When monoclinic MgPtF6 in C2/m is calculated with r²SCAN+rVV10, the hole density of states mass is 11 m_e, the effective density of valence states at 300 K is 9.6e+20 per cm³ and the distance to the next valence band is 0.20 eV.
We ran r²SCAN+rVV10 on monoclinic Tb(NO3)3 in P21/c and found that its hole density of states mass is 12 m_e, its effective density of valence states at 300 K is 1e+21 per cm³ and its distance to the next valence band is 0.00 eV.